Computed values

Na2CeAu2Se4 in C2/m by DFT-HSE06 => theoretical band gap 0.00 eV
tetragonal strontium tungstate, using the r²SCAN-relaxed structure by QSGW => theoretical band gap 8.24 eV
MgCdTe2 in R3m by DFT-PBEsol => theoretical band gap 1.22 eV
Sr3CaRu2O9 in P21/c by DFT-HSE06 => theoretical band gap 2.61 eV